DFT results

At the HSE12s level, the neutral Vac_{Al} defect (6-fold site) in Al7Ti6 (space group R-3m, #166) (52-atom supercell) shows a near-Fermi-level density of states (DOS, window half-width ≈ 0.4 eV) of 0.505 states/eV per atom. According to HSE, Mn3Fe3Ge2 (space group P-6m2) has a near-Fermi-level density of states (DOS, window half-width ≈ 0.4 eV) of 0.341 states/eV per atom, a near-E_F spin polarization of -26.75 % and a largest atomic spin magnetic moment of 3.912 μB. According to r²SCAN, Cr4ZrSe8 (space group P-3m1) (+2.25% biaxial strain in the (0001) plane, other dimensions held) has a near-Fermi-level density of states (DOS, window half-width ≈ 0.4 eV) of 0.297 states/eV per atom, a near-E_F spin polarization of 57.92 % and a largest atomic spin magnetic moment of 2.849 μB. At the GGA-PBEsol level, Bi6OsO12 (space group R-3, #148) (pressurized to 8 GPa) shows a near-Fermi-level density of states (DOS, window half-width ≈ 0.4 eV) of 0.303 states/eV per atom. At the HSE level, Cu8CaBaP4 (space group C2/m, #12) shows a near-Fermi-level density of states (DOS, window half-width ≈ 0.4 eV) of 0.255 states/eV per atom. According to GGA-PBEsol, the P_{S} defect (next to 5 Cd and 1 Sn) in SnCd3S4 (space group P4/mmm, #123) (on 1 of 16 sublattice sites) (remark: doubtful) has a near-Fermi-level density of states (DOS, window half-width ≈ 0.4 eV) of 0.163 states/eV per atom. At the r²SCAN level, Ce substituting for Ba in BaMoO3 (space group R-3m) (1 in 7) shows a near-Fermi-level density of states (DOS, window half-width ≈ 0.4 eV) of 0.730 states/eV per atom. According to GGA-PBEsol, NiMo7 (space group Im-3m, #229) has a near-Fermi-level density of states (DOS, window half-width ≈ 0.4 eV) of 0.901 states/eV per atom.